Computed values

Cs2LaAgI6 (space group P-3m1); PBEsol; volume of the conventional unit cell 427.3 Å³; number of formula units Z 1; volume per atom 42.73 Å³
B3P2Sb (space group P-4m2); vdW-DF3-opt1; volume of the conventional unit cell 163.2 Å³; number of formula units Z 2
Li5Ti3O8 (space group P2/m); r2SCAN+U; volume of the conventional unit cell (Z = 1) 142.9 Å³; volume per atom 8.930 Å³
PbZrO3 (space group Amm2); PBEsol; volume of the conventional unit cell 144.9 Å³; number of formula units Z 2; volume per atom 14.49 Å³
Al (space group Fm-3m); PBE; volume of the conventional unit cell 66.04 Å³; number of atoms in the cell 4; volume per atom 16.51 Å³
zinc-blende InSb (space group F-43m); PBEsol; volume of the conventional unit cell 277.0 Å³; number of atoms in the cell 8
β-Bi2Ti4O11; HSE06; volume of the conventional unit cell (Z = 2) 412.4 Å³; volume per atom 12.13 Å³
TiPt2Al5 (space group P2/m); HSE12s; volume of the conventional unit cell 120.3 Å³; number of formula units Z 1
Ni3Ag2Bi (space group P-6m2); HISS; volume of the conventional unit cell (Z = 1) 100.1 Å³
rock-salt ScP; SOGGA; volume of the conventional unit cell (8 atoms) 143.5 Å³
cubic GeTe; rev-vdW-DF2; volume of the conventional unit cell 216.0 Å³; number of formula units Z 4
LiNbS3 (space group R3c); PBEsol; volume of the conventional unit cell (hexagonal axes) 560.6 Å³; number of atoms in the cell 30
TiNi4 (space group I4/m); LDA; volume of the conventional unit cell 107.2 Å³; number of atoms in the cell 10; volume per atom 10.72 Å³
TaWS4 (space group P-6m2); rev-vdW-DF2; volume of the conventional unit cell (Z = 1) 111.1 Å³; volume per atom 18.51 Å³
hcp Pb (space group P63/mmc); HSE06; volume of the conventional unit cell (2 atoms) 61.27 Å³; volume per atom 30.64 Å³
Ag2ZrTeO6 (space group Fm-3m); r2SCAN; volume of the conventional unit cell (Z = 4) 504.4 Å³; volume per atom 12.61 Å³
alpha-GaPO4; r2SCAN; volume of the conventional unit cell (Z = 3) 230.6 Å³; volume per atom 12.81 Å³
WSSe (space group R3m); rev-vdW-DF2; volume of the conventional unit cell (hexagonal axes) 173.4 Å³; number of atoms in the cell 9
NbWMo2S8 (space group P3m1); PBE+D3(BJ); volume of the conventional unit cell 211.2 Å³; number of atoms in the cell 12
Ca3Sb2P (space group P63); BEEF-vdW; volume of the conventional unit cell (12 atoms) 366.8 Å³
Tb2HgTl3 (space group Cmmm); r2SCAN; volume of the conventional unit cell (Z = 2) 314.8 Å³
NbWAl (space group Imma); LDA; volume of the conventional unit cell 192.4 Å³; number of atoms in the cell 12
NaLi2O9 (space group Imm2); BLYP; volume of the conventional unit cell (24 atoms) 275.7 Å³; volume per atom 11.49 Å³
La6PtS5 (space group C2/m); r2SCAN+rVV10; volume of the conventional unit cell 617.8 Å³; number of atoms in the cell 24
LaNi2SnSi (space group I4mm); PBE; volume of the conventional unit cell (10 atoms) 187.3 Å³; volume per atom 18.73 Å³
Cu2AlRhO4 (space group P2/m); r2SCAN; volume of the conventional unit cell 86.16 Å³; number of atoms in the cell 8; volume per atom 10.77 Å³
Tb2PdO4 (space group Cmce); r2SCAN; volume of the conventional unit cell 372.4 Å³; number of formula units Z 4; volume per atom 13.30 Å³
InAlSb2 (space group P-4m2); PET-OMAD-S (machine-learned potential); volume of the conventional unit cell 126.9 Å³; number of atoms in the cell 4
Ba2ZnBi2 (space group Cmc21); PBEsol; volume of the conventional unit cell 737.1 Å³; number of atoms in the cell 20; volume per atom 36.86 Å³
TiCoIrAl (space group P4222); MACE-MPA-0 (machine-learned potential); volume of the conventional unit cell 217.7 Å³; number of formula units Z 4
BaCu2As2 (space group P4/nmm); HSE06; volume of the conventional unit cell (10 atoms) 199.9 Å³; volume per atom 19.99 Å³
VTi3C4 (space group Cmmm); PBEsol; volume of the conventional unit cell 153.1 Å³; number of formula units Z 2